DFT results

Formula & Space group & Functional & Difference between the lowest direct and fundamental band gaps (E_dir − Eg) in DD-r2SCANH [eV] \\
\hline
CaBeF4 (calcium tetrafluoroberyllate) & I41/a & DD-r²SCANH & 0.02 \\
Be2CO4 & R-3 & DD-r²SCANH & 0.06 \\
gamma-Y2Si2O7 & P21/c & DD-r²SCANH with spin-orbit coupling & 0.07 \\
Ga6Ca5O14 & Cmc21 & DD-r²SCANH with spin-orbit coupling & 0.00 \\
stannite CdCu2SiTe4 & I-42m & DD-r²SCANH with spin-orbit coupling & 0.00 \\